DFT results

crystal & case & functional & remark & result & measured \\
\hline
hafnium disilicide on a Ga₂AsP(001) substrate & - & r2SCAN with HSE06 band edges & this method failed a lab check: a barrier's change between two contacts on one III–V crystal; this method failed a lab check: a barrier's change between two nitrides or other such compounds on Si or Ge & electron barrier 1.15 eV; hole barrier 0.663 eV & - \\
gold(100)/lithium antimonide (100) Schottky contact & - & r2SCAN+rVV10 with HSE06 band edges & this method failed a lab check: a barrier's change between two metals on one substrate & electron barrier 0.929 eV; hole barrier 0.0998 eV & - \\
hafnium carbide (100)/barium zinc fluoride (010) Schottky contact & - & r2SCAN+rVV10 with HSE06 band edges & this method failed a lab check: a barrier's change between two metals on one substrate & electron barrier 0.91 eV; hole barrier 6.26 eV & - \\
gold(111) on top of antifluorite-type sodium oxide (110) & - & r2SCAN+rVV10 with HSE06 band edges & - & electron barrier 1.45 eV & - \\
cadmium on a cadmium telluride (110) substrate & - & r2SCAN with HSE06 band edges & this method failed a lab check: a barrier's change between two contacts on one III–V crystal; this method failed a lab check: a barrier's change between two nitrides or other such compounds on Si or Ge & electron barrier 0.18 eV; hole barrier 1.06 eV & Cd on CdTe: Schottky barrier for holes 1.18 eV \\
Si→Ge substitution at the CoSi₂/Si(111) interface (type B) & 1.95×10¹⁴ cm⁻² & HSE06 & an idealized interface; the same calculation in r2SCAN failed its lab check & electron barrier 0.69 eV; hole barrier 0.47 eV & - \\
monolayer PdSe2 on Ca2N & - & r2SCAN+rVV10 with HSE06 band edges & the sheet didn't stay whole; this method failed a lab check: a barrier's change between two contacts, against spectra & electron barrier 0.993 eV; hole barrier 1.25 eV & - \\
monolayer tin monosulfide supported on titanium(101̄0) & - & r2SCAN+rVV10 with HSE06 band edges & the sheet didn't stay whole; this method failed a lab check: a barrier's change between two contacts, against spectra & electron barrier 0.899 eV; hole barrier 1.239 eV & - \\
erbium arsenide (100)/InGaO₃(112̄0) Schottky contact & - & r2SCAN+rVV10 with HSE06 band edges & this method failed a lab check: a barrier's change between two metals on one substrate; 4f levels left out & electron barrier 0.0403 eV; hole barrier 3.26 eV & - \\
silver(100)/lithium sulfide (111) Schottky contact & - & r2SCAN+rVV10 with HSE06 band edges & this method failed a lab check: a barrier's change between two metals on one substrate & electron barrier 1.92 eV; hole barrier 2.40 eV & - \\
ditantalum silicide on a silicon(111) substrate, with Sb segregation & - & r2SCAN with HSE06 band edges & this method failed its lab check & electron barrier 0.41 eV; hole barrier 0.71 eV & - \\
niobium arsenide (103)/distrontium germanide (001) Schottky contact & - & r2SCAN+rVV10 with HSE06 band edges & this method failed a lab check: a barrier's change between two metals on one substrate & electron barrier 0.495 eV; hole barrier 0.288 eV & - \\
P-3m1 PtTe2(0001) on P-4m2 AlInAs2(100) [zincblende (110)] & - & r2SCAN+rVV10 with HSE06 band edges & this method failed a lab check: a barrier's change between two metals on one substrate & electron barrier 0.60 eV; hole barrier 0.80 eV & - \\
Fm-3m Au(111) on P41212 SiO2(101) & - & r2SCAN+rVV10 with HSE06 band edges & this method failed a lab check: a barrier's change between two metals on one substrate & electron barrier 3.77 eV; hole barrier 3.79 eV & Au on SiO2 (amorphous): Schottky barrier for electrons 4.1 eV (film, SiO2 electron affinity taken as 0.9 eV, C-V) \\
titanium disilicide (001) [Fddd]/tantalum pentoxide (100) Schottky contact & - & r2SCAN+rVV10 with HSE06 band edges & this method failed a lab check: a barrier's change between two metals on one substrate & electron barrier 0.71 eV; hole barrier 3.97 eV & - \\
rhodium silicide on an InGaP₂(001) substrate & - & r2SCAN with HSE06 band edges & this method failed a lab check: a barrier's change between two contacts on one III–V crystal; this method failed a lab check: a barrier's change between two nitrides or other such compounds on Si or Ge & electron barrier 0.89 eV; hole barrier 0.84 eV & - \\